Calculated properties

| Compound | Symmetry | System | Functional | Remark | Result |
|---|---|---|---|---|---|
| Y2P4O13 | C222_1, no. 20 | - | r2SCAN meta-GGA | - | largest squared electromechanical coupling factor for thickness-shear vibration 0.0 %; largest thin-film piezoelectric coefficient e_31,f 0.01 C/m²; max. energy harvesting FoM 0 GPa |
| β-AlInxGa1−xO3 (x = 0.25)/β-Al0.75In0.5Ga0.75O3 heterojunction, pseudomorphic on β-Ga2O3(010) | - | - | a dielectric-dependent hybrid + spin-orbit coupling | this method failed a lab check: barrier for holes | valence-band edge of β-AlIn0.25Ga0.75O3 above that of β-Al0.75In0.5Ga0.75O3 -0.112 eV |
| Ga6N3P2As | Pmm2, no. 25 | - | PBEsol+D3(BJ) | doubtful: it includes the strain energy of another functional's geometry | enthalpy of formation -0.24 eV per atom |
| Y2IrZnC | P4/mmm, no. 123 | - | r2SCAN meta-GGA | - | absorption cross section per unit volume of a small sphere in water from 400 to 700 nm 16 μm²/μm³; absorption cross section per unit volume of a small sphere in water from 700 to 1350 nm 7.6 μm²/μm³ |
| Ra2La2Mn4O11 | Cmmm, no. 65 | - | r²SCAN+U | - | mean Bader atomic volume of radium 23.8 Å³; mean Bader atomic volume of lanthanum 17.2 Å³; mean Bader atomic volume of manganese 8.5 Å³; mean Bader atomic volume of oxygen 12.4 Å³ |
| amorphous B0.6Nb0.4O1.9 on 4H-SiC | - | - | r²SCAN with hybrid band edges | a learned potential made the glass | valence-band edge of 4H-SiC above that of B0.6Nb0.4O1.9 2.639 eV |
| C6H4BrPO2 | P1, no. 1 | pressure: 2 GPa | HSE06+D3 | - | volume 12.0 A^3/atom |
| Pd5Pt4Ga4 | I4/m | - | r2SCAN meta-GGA | metallic, and in good metals electrons carry most of the heat | bulk modulus divided by modulus of rigidity 3.87; longitudinal acoustic velocity 4.14 km/s; shear sound velocity 1.81 km/s; average speed of sound 2.05 km/s; θ_Debye 248 K; minimum lattice thermal conductivity 0.72 W m-1 K-1 |
| NbNiB3 | Cmcm, no. 63 | - | r2SCAN meta-GGA | - | crystallographic density D_x 6.93 g cm⁻³; energy relative to competing phases 41 meV atom⁻¹; crystal binding energy relative to isolated atoms 6.45 eV per atom; density of states at the Fermi energy 0.55 per eV per atom |
| In2Te2S | I4_1md, no. 109 | electrons | HSE06 + spin-orbit coupling | - | (PF/τ)_max (300 K, abs(S) ≥ 100 μV/K) 12 ×10¹⁰ W/(m K² s) |
| lithium niobate-type ZnGeO3 | - | Mn_Zn, 1 of 8 replaced | WC | doubtful: it includes the strain energy of another functional's geometry | energy of substitution 0.45 eV |
| KBiSe2 | R3m | at 4.5 GPa | r²SCAN+D3(BJ)-ATM | - | direction-averaged optical dielectric constant 8.262; direction-averaged n(0) 2.874 |
| BiSb3O9 | P2_1/m, no. 11 | F_O, 2e site (0.11, 0.25, 0.99), in equilibrium with the decomposition products of the host | r²SCAN with HSE06 band edges | further charges may be stable | midgap formation energy -0.53 eV |
| Fe7Sb10O18Cl8 | P-1 | - | r²SCAN+U+rVV10 | - | mean Bader atomic volume of iron 10.5 Å³; mean Bader atomic volume of antimony 21.2 Å³; mean Bader atomic volume of oxygen 13.7 Å³; mean Bader atomic volume of chlorine 28.4 Å³ |
| NdZnTl | P6_3/mmc, no. 194 | - | r2SCAN meta-GGA | - | mean net atomic charge of Nd from Bader analysis 1.43 e; mean net atomic charge of Zn from Bader analysis -0.27 e; mean net atomic charge of Tl from Bader analysis -1.16 e |
| Y3MgAgAu2Al2 | Amm2 | - | r2SCAN meta-GGA | - | electronic density of states N(E_F) with SO coupling 0.55 per eV per atom |
| Tl3TaS4 | I-43m, no. 217 | - | DFT (PBEsol) | - | lowest zone-centre optic mode frequency (negative when imaginary) 29.55 1/cm |
| MgPd5Pt6 | Immm, no. 71 | - | r2SCAN meta-GGA | - | Pd 4d orbital occupancy per atom 9.3; occupied Pd 4d band center relative to the Fermi level -2.79 eV; Pt 5d orbital occupancy per atom 9.0; occupied Pt 5d band center relative to the Fermi level -3.09 eV |
| K2NiF4-type Sr2SnO4 | I4/mmm, no. 139 | Na_Sr | r²SCAN, against HSE06's band edges | - | defect acceptor level above the valence band edge 1.13 eV; deepest defect transition level, from the nearer of the VBM and CBM 1.13 eV |
| Rb2LiMoF6 | Fm-3m, no. 225 | - | HSE06 hybrid DFT | - | max abs(m) in Mo atomic spheres 1.74 μB |
| Na3B6O10Br | Pnma | - | r2SCAN meta-GGA | - | electron DOS mass m_de 0.53 mₑ; conduction-band effective DOS at 300 K 9.8e+18 cm⁻³; ΔE to next CB 0.73 eV; valence-band hole effective mass 37 mₑ; effective hole mass for density of states calculations 18 mₑ; effective density of states for holes at T = 300 K 1.8e+21 cm⁻³ |
| 2D heterostructure yttrium oxybromide/hafnium nitride iodide | - | - | HSE06 with r²SCAN's spin-orbit shift | - | calculated band gap of HfNI 1.37 eV; calculated band gap of YOBr 5.89 eV |
| Ta2Mo2O11 | R-3m, no. 166 | electrons | r²SCAN + spin-orbit coupling | - | (PF/τ)_max (600 K, abs(S) ≥ 100 μV/K) 11 ×10¹⁰ W/(m K² s) |
| Ni2Rh4GaAl | P4/mmm, no. 123 | - | r2SCAN meta-GGA | - | volume 12.9 A^3/atom |
| Na2InVCl6 | P1 | - | r²SCAN+U+rVV10 | - | distance between the nearest vanadium and chlorine atoms 2.39 Å; distance between the nearest sodium and chlorine atoms 2.72 Å; distance between the nearest indium and chlorine atoms 2.93 Å |
| MgIrPdZn | F-43m | - | r2SCAN meta-GGA | - | N(E_F) 0.32 per eV per atom |
| LaTaO4 | Cmc21 | - | SOGGA | - | calculated width of the largest electronic gap close to E_F 3.425 eV; calculated E_LUMO − E_HOMO 3.425 eV |
| BaMgBiF | P4/nmm, no. 129 | holes | HSE06 + spin-orbit coupling | - | (PF/τ)_max (300 K, abs(S) ≥ 100 μV/K) 5.3 ×10¹⁰ W/(m K² s); (PF/τ)_max (600 K, abs(S) ≥ 100 μV/K) 10 ×10¹⁰ W/(m K² s); (PF/τ)_max (900 K, abs(S) ≥ 100 μV/K) 28 ×10¹⁰ W/(m K² s) |
| Cd on amorphous ZrO2 | - | - | r2SCAN meta-GGA | a learned potential made the glass; this method failed a lab check: effective work function on HfO₂ | EWF 3.794 eV |
| Zr2Co2In | P4/mbm, no. 127 | - | r2SCAN meta-GGA | - | ω_max 263 1/cm; average phonon wavenumber 156 1/cm; Θ_D from the first moment of the phonon DOS 299 K; largest phonon band gap 38 1/cm; zero-point energy 29.0 meV atom⁻¹; c_V(298 K) 0.286 J g⁻¹ K⁻¹ |
| NiAuSb | F-43m | - | r2SCAN meta-GGA | metallic, and in good metals electrons carry most of the heat | electronic thermal conductivity from the Wiedemann–Franz law at 300 K 61 W m-1 K-1; bulk modulus divided by modulus of rigidity 6.11; longitudinal acoustic velocity 3.61 km/s; shear sound velocity 1.32 km/s; average speed of sound 1.50 km/s; θ_Debye 170 K; minimum lattice thermal conductivity 0.50 W m-1 K-1 |
| Cu2Ti3O8 (110) surface | C2/m, no. 12 | O-terminated, with O and Cu beneath, from the bulk band edges | HSE06 hybrid DFT | - | conduction band minimum below the vacuum level 4.75 eV |